Calculations on RaMnO$_{3}$ (space group P6$_{3}$/mmc) with HSE06 hybrid DFT yield a conventional cell volume (10 atoms) of 143.8 Å³. With r2SCAN meta-GGA, we obtain for Lu$_{3}$C$_{2}$ (space group P$\bar{3}$m1) a conventional cell volume of 94.83 Å³ and a number of atoms in the cell of 5. Calculations on ZnInGaSe$_{4}$ (space group I$\bar{4}$) with DFT (PBEsol) yield a conventional cell volume (Z = 2) of 348.8 Å³ and a volume per atom of 24.91 Å³. With r2SCAN meta-GGA, we obtain for MgV$_{3}$N (space group Pm$\bar{3}$m) a conventional cell volume of 63.06 Å³ and a number of atoms in the cell of 5. Calculations on P$_{4}$Se$_{3}$ (space group R3m) with r2SCAN meta-GGA yield a conventional cell volume (hexagonal axes, 21 atoms) of 617.0 Å³. With MACE-MPA-0 (machine-learned potential), we obtain for MgHf2C (space group P63/mmc) a conventional cell volume of 143.1 Å³, a number of atoms in the cell of 8 and a volume per atom of 17.89 Å³. Calculations on Ti$_{2}$NbCo$_{6}$Ni$_{3}$ (space group R3m) with DFT (PBEsol) yield a conventional cell volume (hexagonal axes) of 406.5 Å³ and a number of formula units Z of 3. Calculations on WMnO4 (space group I-4m2, tetragonal) with r²SCAN+U yield a conventional cell volume (Z = 2) of 160.3 Å³ and a volume per atom of 13.36 Å³. With DFT (PBEsol), we obtain for AuIrS$_{2}$ (space group R$\bar{3}$m) a conventional cell volume (hexagonal axes) of 226.2 Å³ and a number of formula units Z of 3. Calculations on rutile-type WO$_{2}$ with DFT (PBE) yield a conventional cell volume (6 atoms) of 66.72 Å³. With r²SCAN+rVV10, we obtain for Ir$_{2}$SnSi$_{2}$ (space group I4/mmm) a conventional cell volume of 164.9 Å³ and a number of atoms in the cell of 10. With r²SCAN+SOC, we obtain for Nb$_{2}$AuC (space group R3m) a conventional cell volume (hexagonal axes, 12 atoms) of 178.8 Å³.